First-principles data

AcSCl [P2$_1$/c, no. 14] was studied in r2SCAN+rVV10, where its Pugh's ratio B/G equals 1.91, its longitudinal sound velocity v$_L$ equals 3.36 km s⁻¹, its speed of sound (transverse waves) equals 1.87 km s⁻¹, its average sound speed v$_{avg}$ equals 2.08 km s⁻¹, its T$_{Debye}$ equals 196 K and its κ$_{min}$ equals 0.40 W m⁻¹ K⁻¹.